DFT results

ScPd<sub>2</sub>In<sub>2</sub> [P-3m1, #164]
functional: LDA
E<sub>form</sub>: -0.73 eV/atom

ordered Mg<sub>0.5</sub>Cd<sub>0.5</sub>Se<sub>0.5</sub>S<sub>0.5</sub> [Pmm2, #25]
functional: PBEsol
atomic volume: 20.0 Å³/atom

Na<sub>2</sub>SrMgBi<sub>2</sub> [Pmc2<sub>1</sub>, #26]
functional: r2SCAN+rVV10 shifted to the HSE06 gap
theoretical E<sub>onset</sub> − E<sub>g</sub>: 0.23 eV
lowest photon energy with direct absorption coefficient α<sub>dir</sub> ≥ 10 μm⁻¹: 1.84 eV
direct optical absorption coefficient α at λ = 589 nm: 20 per μm
limiting efficiency of a 0.5-micrometre-thick solar cell based on the direct absorption spectrum: 11.7 %

Mg3AuN [Pm-3m]
functional: r2SCAN
principal EFG component V<sub>zz</sub> at the Mg site: -3.86 ×10²¹ V/m²
EFG asymmetry parameter η at the Mg site: 0.00
Mg NQCC (absolute value): 18.6 MHz
Mg NQR frequency ν<sub>NQR</sub> (highest line): 5.58 MHz
principal EFG component V<sub>zz</sub> at the Au site: 0.00 ×10²¹ V/m²
principal EFG component V<sub>zz</sub> at the N site: 0.00 ×10²¹ V/m²

anti-CdI2-type Ti<sub>2</sub>O [P-3m1, #164]
functional: r2SCAN
sum of the 0 K compliance matrix elements S<sub>11</sub> and S<sub>12</sub>: 2.64 1/TPa
elastic compliance constant s<sub>13</sub> at T = 0 K: -0.83 1/TPa
elastic compliance constant s<sub>33</sub> at T = 0 K: 3.24 1/TPa

CoSb2F12 [P-1]
functional: HSE06
ε<sub>inf</sub>: 2.19
n: 1.48
double refraction: 0.005
below-gap reflectance: 0.037
electronic polarizability α<sub>e</sub>: 13.0 Å³ per formula unit

Ti<sub>8</sub>Si<sub>2</sub>C<sub>3</sub>N<sub>3</sub> [P-3m1, #164]
functional: r2SCAN
electronic DOS at the Fermi energy: 0.31 per eV per atom

TaNi [P21/m]
functional: PBEsol
electrical resistivity at 300 K: 28.7 micro-ohm cm

χ-WCo<sub>3</sub>, Al<sub>Co</sub>, 1 in 18
functional: HISS
density of electronic states g(E) within roughly 0.4 eV on either side of the Fermi level: 0.394 states/eV per atom
spin polarization near the Fermi level: 19.85 %
total magnetic moment per cell: 29.43 μB
maximum site-projected spin moment: 1.908 μB

Li<sub>8</sub>Pb<sub>3</sub> [C2/m, #12], (110) face, 4.0 Å film
functional: SevenNet-0 (machine-learned potential)
E<sub>surf</sub>: 0.51 J/m2

YIn2Ga [P4/mmm]
functional: r2SCAN
reflectivity at 450 nm: 69 %
reflectivity at 550 nm: 72 %
reflectivity at 633 nm: 68 %
reflectivity at 650 nm: 69 %

CdInAlSe<sub>4</sub> [I-4, #82]
functional: r2SCAN
E<sub>form</sub>: -0.86 eV/atom